When the point defect Liᵢ in β-V₂O₅ in P2₁/m, monoclinic is calculated with HSE06 (remark: further charges may be stable), the donor level (+1/0) above Ev is 2.50 eV and the donor level (+1/0) below Ec is 0.39 eV.

When Li3AlGeO5 in Pna21 is calculated with r2SCAN, the ΔE_hull is 0.0 meV/atom, the E_coh is 5.11 eV atom⁻¹ and the calculated density is 3.22 g/cc.

We ran r2SCAN on Sc₂MnMg₂S₆ in C2/m, monoclinic (at 300 K) and found that its cubic anharmonic force as a percentage of the harmonic force at classical thermal displacements is 19, its percent of heat-carrying phonon scattering due to four-phonon processes is 12 and its percentage of κ_lat carried by phonon coherences is 13.

When InZnV₆ in P4/mmm, tetragonal is calculated with r2SCAN, the V/N is 14.8 Å³/atom.